Simulation summary

Formula & Symmetry & Case & Theory & Remark & Result \\
\hline
VNi2Pt & I-4m2 & - & r2SCAN & - & V-3d N(EF) per eV per V atom 1.12; Ni-3d N(EF) per eV per Ni atom 0.61; Pt-5d N(EF) per eV per Pt atom 0.29 \\
LaMg4Zn & P-62m & - & r2SCAN & - & reflectivity at 450 nm 63 %; reflectivity at 550 nm 68 %; reflectivity at 633 nm 68 %; reflectivity at 650 nm 69 % \\
Sr6SnO8 & Fm-3m & - & r2SCAN & - & Sr root mean square displacement (1D RMSD) at 298 K 0.082 Å; Sn root mean square displacement (1D RMSD) at 298 K 0.062 Å; O root mean square displacement (1D RMSD) at 298 K 0.083 Å \\
SrAgP & P63/mmc & - & GW (G0W0@r²SCAN) & - & VBM quasiparticle weight Z 0.76; quasiparticle renormalization factor Z at the CBM 0.78 \\
AgScP2O7 & P2_1/c & - & r2SCAN & - & formation energy -2.52 eV/atom \\
In2Al3As2Sb3 & R3m & -3% isotropic strain within the (0001) plane & PBEsol & - & calculated band gap 0.26 eV \\
MgSiN2(100)/BiTaO4(110) & - & - & r²SCAN+rVV10 & - & ideal work of separation (W_sep) 2.32 J/m2; shortest interfacial contact distance 1.66 Å; interfacial dipole 0.430 eV \\
SrCuScTeSe2 & Cmcm & - & r²SCAN+rVV10 & - & hydrostatic pressure coefficient of the energy gap -2.5 meV/GPa; calculated change in band gap per unit volumetric strain 0.12 eV; calculated hydrostatic deformation potential of the lowest direct gap (dE/d ln V) -0.37 eV; hydrostatic bulk modulus 47.2 GPa \\
ScTiNi2Sn2 & R3m & - & r2SCAN & - & lightness in the CIE L*a*b* color space 76; a* -2; yellowness (b*) 1; CIE 1976 a,b chroma 2 \\
ScMgCo4B4 & P4/mmm & - & r2SCAN & - & bulk modulus 188 GPa \\
TlMnICl2 & P2_1/m & - & r²SCAN+U+rVV10 & - & mean Bader basin volume V_Bader of Tl 32.9 Å³; mean Bader basin volume V_Bader of Mn 13.3 Å³; mean Bader basin volume V_Bader of I 50.1 Å³; mean Bader basin volume V_Bader of Cl 30.2 Å³ \\
AuSn(10-10)/ZnGeAs2(101) & - & - & r²SCAN+rVV10 & - & shortest interfacial contact distance 2.51 Å; interfacial dipole -0.207 eV \\
scheelite-type CaZnF4 & - & (114) surface plane & r2SCAN & - & surface energy per unit area 0.66 J/m2 \\
amorphous Si0.91O0.09 (density 2.122 g/cm³) & - & - & r²SCAN+rVV10 & a learned potential made the glass; this method failed its lab check; its conductivities tend to be low & harmonic Allen-Feldman heat conductivity at room temperature 0.677 W/(m·K); thermal diffusivity D at room temperature 0.432 mm²/s \\
Hf3Ni3Ge2Si & P-62m & - & LDA & - & density of electronic states g(E) within roughly 0.2 eV on either side of the Fermi level 0.508 states/eV per atom \\
BaMgCo2F8 & P-1 & - & r²SCAN+U & - & bulk modulus 55 GPa \\